When YCoGe (space group Pnma) is calculated with r²SCAN, the elastic compliance constant s11 at T = 0 K is 6.35 1/TPa, the elastic compliance constant s22 at T = 0 K is 6.19 1/TPa, the elastic compliance constant s33 at T = 0 K is 10.3 1/TPa, the elastic compliance constant s12 at T = 0 K is -0.24 1/TPa, the elastic compliance constant s13 at T = 0 K is -2.42 1/TPa and the elastic compliance constant s23 at T = 0 K is -3.20 1/TPa.
We ran r²SCAN on Ti5Ge3 (space group P6_3/mcm) and found that its elastic compliance sum S11 + S12 at 0 K is 2.75 1/TPa, its elastic compliance constant s13 at T = 0 K is -0.52 1/TPa and its elastic compliance constant s33 at T = 0 K is 3.95 1/TPa.
When MnSr2Ge2O7 (space group P-42_1m) is calculated with r2SCAN+U, the elastic compliance sum S11 + S12 at 0 K is 6.56 1/TPa, the elastic compliance constant s13 at T = 0 K is -2.56 1/TPa and the elastic compliance constant s33 at T = 0 K is 9.86 1/TPa.
We ran r²SCAN on ScTe (scandium monotelluride) (space group P6_3/mmc) and found that its elastic compliance sum S11 + S12 at 0 K is 11.9 1/TPa, its elastic compliance constant s13 at T = 0 K is -6.31 1/TPa and its elastic compliance constant s33 at T = 0 K is 16.5 1/TPa.
We ran r²SCAN on TiRu3O8 (space group Immm) and found that its elastic compliance constant s11 at T = 0 K is 4.32 1/TPa, its elastic compliance constant s22 at T = 0 K is 2.73 1/TPa, its elastic compliance constant s33 at T = 0 K is 2.42 1/TPa, its elastic compliance constant s12 at T = 0 K is -1.65 1/TPa, its elastic compliance constant s13 at T = 0 K is -1.49 1/TPa and its elastic compliance constant s23 at T = 0 K is 0.44 1/TPa.
We ran r²SCAN on Mn6HfGe6 (space group P6/mmm) and found that its elastic compliance sum S11 + S12 at 0 K is 3.11 1/TPa, its elastic compliance constant s13 at T = 0 K is -0.57 1/TPa and its elastic compliance constant s33 at T = 0 K is 3.33 1/TPa.